* Al3Ge (space group No. 194): MACE-MPA-0 (machine-learned potential) cell volume 136.1 Å³, number of atoms in the cell 8, volume per atom 17.02 Å³